Simulation summary

r²SCAN+rVV10 run on Rb4P21I [Cmcm, no. 63] finished: average electron effective mass = 1.00 m₀
r²SCAN+rVV10 run on KCdCl3 [Pnma, no. 62], for T = 300 K finished: cubic anharmonic force as a percentage of the harmonic force at classical thermal displacements = 27, percentage contribution of four-phonon processes to the scattering of heat-carrying phonons = 12, percentage of lattice thermal conductivity from wave-like tunnelling = 26
r²SCAN+U+rVV10 run on KAgFeCl5 [C2/c, no. 15] finished: NN Fe–Cl separation = 2.21 Å, NN Ag–Cl separation = 2.42 Å, NN K–Cl separation = 3.05 Å
DFT-r2SCAN run on NbMnNiIr [Pmmm] finished: principal component of the electric field gradient at the niobium site = 2.40 ×10²¹ V/m², Nb-site field-gradient asymmetry parameter = 0.22, abs(CQ) for Nb = 18.6 MHz, max. NQR freq. (Nb) = 3.08 MHz, principal component of the electric field gradient at the manganese site = -2.02 ×10²¹ V/m², Mn-site field-gradient asymmetry parameter = 0.09
HSE06 with spin–orbit coupling run on SrBiBS4 [C2/m, no. 12], valence-band holes finished: peak thermoelectric power factor per relaxation time at room temperature = 5.4 ×10¹⁰ W/(m K² s), peak thermoelectric power factor per relaxation time at 600 K = 13 ×10¹⁰ W/(m K² s), peak thermoelectric power factor per relaxation time at 900 K = 20 ×10¹⁰ W/(m K² s)
DFT-r2SCAN run on WRu7 [P-6m2, no. 187] finished: mean atomic volume = 13.8 Å3/atom
DFT-PBEsol run on SrIr2Si2, slab cut parallel to the (100) plane, film thickness ~8 Å, plane indexed on the ordered lattice finished: cell parameter a = 4.148 Å, b lattice parameter = 10.06 Å, avg. NN distance rNN = 2.534 Å, height difference Δz between the highest and lowest atoms = 6.547 Å
r²SCAN+rVV10 run on La6RhTe2 [P-62m, no. 189] finished: ρλ along the worst axis = 41.8 ×10⁻¹⁶ Ω m², spin polarization of the current = 22 %